formula, theory, remark, added thickness [Å], energy per cation from its crystalline oxide [eV]
amorphous SiO2/HfO2 with an oxide layer of 75% Cs and 25% Ac, r²SCAN, a learned potential made the glass, 3.81, -1.35